Computed values

* Sr2Ga2F10·H2O [Cmce, orthorhombic]: DFT (r2SCAN) unit cell volume 1631 Å³, number of formula units Z 8
* ordered Ge0.0625Si0.9375 [Amm2, orthorhombic]: PET-OMAD-S (machine-learned potential) unit cell volume (32 atoms) 645.9 Å³
* Au4Ni [I4/mmm]: DFT (r2SCAN) unit cell volume 161.2 Å³, number of atoms in the cell 10
* CoCuInAl [P4mm, tetragonal]: PET-OMat-S (machine-learned potential) unit cell volume (Z = 1) 57.39 Å³
* Y3Mg3Pd2Al [P-62m]: DFT (r2SCAN) unit cell volume (9 atoms) 201.2 Å³
* Ge2SbAsTe5 [P3m1, trigonal]: rev-vdW-DF2 unit cell volume (Z = 1) 259.6 Å³
* Au2TaNbS6 [Pmc2_1, orthorhombic]: rev-vdW-DF2 unit cell volume 426.6 Å³, number of atoms in the cell 20
* WNiRu [Ama2, orthorhombic]: DFT (r2SCAN) unit cell volume 159.2 Å³, number of formula units Z 4
* PaUTi [P-6m2]: DFT (r2SCAN) unit cell volume 121.4 Å³, number of atoms in the cell 6
* wurtzite carborundum: DFT (LDA) unit cell volume (4 atoms) 40.84 Å³
* Mg4GeSe5 [I4/m, tetragonal]: MACE-MPA-0 (machine-learned potential) unit cell volume (20 atoms) 428.9 Å³
* YNi4Zn [P-6m2, hexagonal]: DFT (r2SCAN) unit cell volume 82.38 Å³, number of formula units Z 1